DFT results

- cubic RbCl(100) with a tetragonal SnO2(110) overlayer: r2SCAN+rVV10 separation work 0.56 J m⁻², closest atomic contact across the interface 2.55 angstrom, interface dipole 2.39 eV
- SnCeNa2Cl8 in P2/m, #10: r2SCAN+rVV10 formation energy -1.95 eV atom⁻¹
- Pd2V3Ti3 in R32, #155: r2SCAN+SOC orbital moment μ_L of V for spins parallel to the a axis -0.019 Bohr magnetons
- TiV4Fe5 in P4/mmm: r²SCAN V–Fe nearest-neighbor distance 2.51 angstrom, Ti–Fe nearest-neighbor distance 2.62 angstrom
- Sr3BaS4 in P4/mmm, #123: HSE theoretical minimum direct band gap 3.199 eV
- alpha-pentatantalum trisilicide, temp. 600 K: r²SCAN (remark: metallic, and in good metals electrons carry most of the heat; by r2SCAN, their part is 9.9 W/(m K) at 300 K; the lattice part leaves out scattering by electrons, so may be too high) lattice contribution to the thermal conductivity parallel to a 16 W/(m K), κ_L along b 16 W/(m K), κ_L along c 14 W/(m K)
- Mo4S7Te in Cm, #8, neutral Te interstitial, 24-atom supercell, elemental reference states: optB88-vdW (remark: doubtful: it includes the strain energy of another functional's geometry) formation enthalpy 3.21 eV
- Ga2MgTe4 in I-4, #82, temp. 300 K: r2SCAN+rVV10 lattice contribution to the thermal conductivity parallel to a 3.7 W/(m K), κ_L along b 3.7 W/(m K), κ_L along c 5.0 W/(m K)